Calculated properties

DFT-r2SCAN gives K$_2$BaThO$_4$ (potassium barium thorium oxide) (P2/m, monoclinic) a calculated SOC-corrected minimum direct gap of 3.45 eV.
Experiment gives CdSnP2 (I-42d) a band gap of 1.17 eV (chalcopyrite). r2SCAN+rVV10 predicts that chalcopyrite cadmium tin diphosphide has a calculated SOC-corrected minimum direct gap of 0.81 eV.
r2SCAN+rVV10 predicts that Rb$_3$LaBi$_2$S$_6$ (rubidium lanthanum bismuth sulfide) (C2/m, monoclinic) has a calculated SOC-corrected minimum direct gap of 1.98 eV.
r2SCAN+rVV10 gives C$_6$H$_7$CdI$_2$NO (P$\bar{1}$, triclinic) a calculated SOC-corrected minimum direct gap of 2.83 eV.
DFT-r2SCAN gives Ag3PbF7 (Cm) a calculated SOC-corrected minimum direct gap of 0.35 eV.